Calculated properties

At the PBEsol level, the (110) surface of AgIn4 (I4/mmm) (9.3 Å film) shows a calculated band gap of 0.0 eV.

According to r2SCAN+rVV10 shifted to the HSE06 gap, the thallium platinum sulfide TlPt$_{2}$S$_{3}$ (R$\bar{3}$m) has a long-wavelength index of refraction of 3.45, a high-frequency dielectric constant ε$_{∞}$ of 11.9, a real refractive index (589 nm) of 5.08, a static electronic birefringence of 0.251, a birefringence at 589 nm of 0.775 and an optical absorption edge at 1 μm⁻¹ (direct transitions only) of 1.61 eV.

At the HISS level, the W-Pt-Rh compound WPtRh (P4/nmm) shows a compression modulus of 305 GPa.

According to r2SCAN with HSE06 band edges, interstitial H in SrCa4P8 (C2/m) (in the growth that favours it most) (remark: further charges may be stable) has a defect formation enthalpy with the Fermi energy at midgap of 1.12 eV.

At the r2SCAN level, a neutral N vacancy in Ac2NOCl (P3m1) (30-atom cell) shows a net spin magnetization integrated over the cell of 1 μ_B and a max. atomic spin moment m$_{s}$ of 0.035 μ_B.

According to r2SCAN+U, the cerium vanadium fluoride CeVF$_{6}$ (C2/m) has a m$_{e}$* (DOS) of 5.4 m_0, an effective density of states in the conduction band at room temperature of 3.2e+20 per cm³, a CB1–CB2 separation within the CBM spin channel of 1.26 eV, an opposite-spin CB edge relative to the overall CB minimum of 1.23 eV, a density-of-states mass m$_{d}$* for holes of 39 m_0 and a VB effective density of states at room temperature of 6.2e+21 per cm³.

At the PET-OMat-S (machine-learned potential) level, the Co-Sn compound CoSn$_{4}$ (Ccce) shows a formation energy from the elements of -0.1 eV per atom.

According to r2SCAN+U, SrRuO3(O2) (P-1) has a D$_{calc}$ of 4.38 g/cc and a decomposition energy (negative if stable) of 54 meV per atom.

At the r2SCAN with HSE06 band edges level, a zinc monovacancy in silver zinc gallium sulfide AgZn$_{3}$GaS$_{5}$ (P1) (1a site at (0.01, 0.79, 0.41)) (remark: further charges may be stable) shows a ZPL of the conduction-band-to-defect transition (initial charge state -1) of 1.82 eV, a lattice relaxation energy for electron capture by the -1 charge state of 0.28 eV, an average phonon energy ⟨ħω⟩ for electron trapping at a defect of charge -1 of 30 meV, a lower bound on the electron–phonon coupling strength (Huang–Rhys S) for electron capture at defect charge -1 of 9.2, a classical electron capture barrier ΔE$_{b}$ (initial charge -1) of 2.17 eV and an emission peak energy for radiative electron capture in charge state -1 of 1.55 eV.

At the r2SCAN level, the niobium iron germanide NbFeGe (Pnma) shows a net magnetization of 0.0 μB/atom.

At the r2SCAN level, the Mg-Pt-Zn compound Mg$_{6}$PtZn (I4/mmm) shows a color coordinate L* of 92, a CIE 1976 a* coordinate of 0.00, a yellowness (b*) of 2 and a chroma in the CIE L*a*b* colour space of 2.

According to r2SCANh, the lanthanum silver gallium oxide La$_{8}$AgGa$_{15}$O$_{36}$ (P2) has an atomic volume of 13 Å³ per atom.

At the r2SCAN level, the hafnium vanadium gallium nitride Hf$_{3}$VGa$_{2}$N$_{2}$ (P3m1) shows an average atomic basin volume of hafnium from Bader analysis of 13.6 Å3, an average atomic basin volume of vanadium from Bader analysis of 10.4 Å3, an average atomic basin volume of gallium from Bader analysis of 21.4 Å3 and an average atomic basin volume of nitrogen from Bader analysis of 11.5 Å3.

According to r2SCAN, Zr2Ti4N3S3 (C2/c) has a ρλ product along the least favorable axis of 25.3 ×10⁻¹⁶ Ω m².

At the r2SCAN level, SnSi3 (Imm2) (+1.6% uniaxial strain along [001], other dimensions held) shows an elastic strain energy of 2.831 meV per atom and a stress along the uniaxial loading direction (positive for tension) of 2.397 GPa.

According to PBEsol+DMFT at 600 K with a fixed double counting, paramagnetic, C8 Mn1 Ti5 V2 (I4/mmm, #139) (double counting: fixed, bands: pbesol, kelvin: 600) has a paramagnetic DMFT band gap of 0.0 eV, a DMFT mass enhancement of 2.56, a Sommerfeld constant per formula unit calculated within DMFT of 53.2 mJ/(mol K²), a largest long-time local moment (z component, paramagnetic DMFT) of 1.59 μ_B and a max. local √⟨m_z²⟩ (DMFT) of 2.37 μ_B.

According to r2SCAN, the La-Mg-Al compound LaMg$_{2}$Al$_{2}$ (I4/mmm) has a lanthanum 5d occupation number per atom of 2.3, a mean energy of the filled lanthanum 5d states measured from the Fermi level of -1.61 eV, a lanthanum 4f occupation number per atom of 0.1, a mean energy of the filled lanthanum 4f states measured from the Fermi level of -1.23 eV, an aluminum 3p occupation number per atom of 2.9 and a mean energy of the filled aluminum 3p states measured from the Fermi level of -1.84 eV.

According to r2SCAN, the Mo-Pt compound MoPt$_{4}$ (I4/m) has a compression modulus of 286 GPa.

At the r2SCAN level, Sr$_{2}$Pt$_{6}$SiP (R$\bar{3}$m) shows a free-carrier plasma frequency of 3.68 eV, a root-mean-square Fermi velocity of 5.47 ×10⁵ m/s, a product of electrical resistivity ρ and carrier mean free path λ of 21.6 ×10⁻¹⁶ Ω m², a plasma frequency along the direction where it is lowest of 2.40 eV, a maximum plasma frequency of 4.17 eV and a resistivity–mean free path product along the best axis of 17.0 ×10⁻¹⁶ Ω m².

At the r2SCAN level, the Zn-Al-Sn compound ZnAlSn (P4/nmm) shows a free-carrier plasma frequency of 9.34 eV, a root-mean-square Fermi velocity of 13.2 ×10⁵ m/s, a product of electrical resistivity ρ and carrier mean free path λ of 7.78 ×10⁻¹⁶ Ω m², a plasma frequency along the direction where it is lowest of 9.21 eV, a maximum plasma frequency of 9.41 eV and a resistivity–mean free path product along the best axis of 7.61 ×10⁻¹⁶ Ω m².

According to r2SCAN, the hafnium antimonide HfSb (P2$_{1}$3) has a room-temperature resistivity of 21 uOhm cm.

At the HSE06 with spin–orbit coupling level, Rb2PtC2 (P-3m1) shows a σ/τ (undoped, 900 K) of 0.0035 ×10¹⁸ per Ω m s.

At the WC level, a substitutional sulfur impurity at the oxygen site (2-fold site) in indium titanium oxide In$_{2}$Ti$_{2}$O$_{7}$ (C2/m) (1/21 substitution) shows a calculated largest energy gap near the Fermi level of 2.344 eV and a calculated HOMO-LUMO gap of 2.344 eV.

According to r2SCAN, Li2B24C (P-4n2) has an imaginary part of the interband dielectric function at 3 eV of 1.1 and an imaginary part of the interband dielectric function at 5 eV of 6.2.

At the r2SCAN level, MgInSn4 (P21/c) shows a magnitude of e²qQ/h at the In site of 122 MHz and a highest In NQR frequency of 20.2 MHz.

At the r2SCAN with spin–orbit coupling level, conduction-band electrons in strontium pyrosulfate (P$\bar{1}$) shows a maximum PF/τ at room temperature of 3.3 ×10¹⁰ W/(m K² s), a maximum PF/τ at 600 K of 9.3 ×10¹⁰ W/(m K² s) and a maximum PF/τ at 900 K of 16 ×10¹⁰ W/(m K² s).

According to r2SCAN with spin–orbit coupling, CaAl$_{2}$Si$_{6}$O$_{16}$ (P1) has a VB spin splitting of 7 meV and a spin splitting Δ$_{CB}$ of 0.00 meV.

At the r2SCAN level, the Zn-Ga-Al compound Zn$_{2}$Ga$_{2}$Al$_{3}$ (C2/m) shows an unscreened Drude plasma energy of 10.74 eV, an unscreened plasma energy (minimum over polarisation directions) of 10.29 eV, a lowest plasmon frequency of 14.61 eV, a plasmonic quality factor −ε$_{1}$/ε$_{2}$ at 633 nm of 1.7, a solar absorptance α$_{s}$ (opaque) of 10 % and a fraction of daylight transmitted by a 10-nm-thick film of 8 %.

According to r2SCAN with spin–orbit coupling, As$_{2}$Se$_{2}$S (C2/m) (remark: The undoped crystal's own electrons and holes change the coefficient by 10 μV/K or more up to 10¹⁸ per cm³ at 600 K and up to 10¹⁹ at 900 K, and the second set's often at heavier doping and lower temperature too. Those values, of which some even have their sign reversed, hang on the gap, and on giving electrons and holes the same relaxation time. r2SCAN usually makes a gap too narrow. HSE06 gives these bands a gap of 1.08 eV) has a σ/τ (undoped, 600 K) of 0.0063 ×10¹⁸ per Ω m s and a σ/τ (undoped, 900 K) of 0.14 ×10¹⁸ per Ω m s.

According to r2SCAN, MgAgCl3 (P-31m) (+1.2% biaxial strain in the (11-20) plane) has a lowest zone-center optical phonon frequency (negative if imaginary) of 23.72 cm⁻¹, an ε$_{∞}$ (isotropic average) of 3.175 and an isotropically averaged refractive index n(λ → ∞) of 1.782.

At the r2SCAN level, the La-Ni-Ag-Ga compound La$_{2}$Ni$_{3}$AgGa$_{4}$ (P$\bar{4}$m2) shows an imaginary part of the interband dielectric function at 0.5 eV of 95, an imaginary part of the interband dielectric function at 0.75 eV of 53, an imaginary part of the interband dielectric function at 1 eV of 31, an imaginary part of the interband dielectric function at 1.25 eV of 21, an imaginary part of the interband dielectric function at 1.5 eV of 18 and an imaginary part of the interband dielectric function at 2 eV of 14.

According to r2SCAN+rVV10, CaCd2Se3 (Imm2) has a D$_{calc}$ of 4.56 g/cc, a decomposition energy (negative if stable) of 136 meV per atom and an atomisation energy per atom of 3.29 eV per atom.